Computed values

| compound | symmetry | functional | formation energy [eV per atom] |
|---|---|---|---|
| Mo3SeCl7 | P3m1 | r2SCAN+U+rVV10 | -1.17 |